Simulation summary

r2SCAN+U gives CoPdF6 (space group R-3) a Curie temperature TC of 19 K, a molecular-field ordering temperature of 22 K, a ΘCW of 22 K, a spin-wave bandwidth of 6.5 meV, a stiffness constant D in the magnon dispersion E = Dq² of 27 meV Å² and an exchange stiffness constant of 0.33 pJ/m.
r2SCAN+U predicts that V5O12 (space group P1) has a Curie temperature TC of 9.2 K, a molecular-field ordering temperature of 14 K, a ΘCW of 14 K, a spin-wave bandwidth of 11 meV, a stiffness constant D in the magnon dispersion E = Dq² of 34 meV Å² and an exchange stiffness constant of 0.07 pJ/m.
DFT (r2SCAN) gives SrAg2CrF8 (space group P2/m) a Curie temperature TC of 77 K.
DFT (r2SCAN) predicts that Cs3KHg2F9 (space group P-3m1) has a Curie temperature TC of 112 K, a molecular-field ordering temperature of 298 K and a ΘCW of 264 K.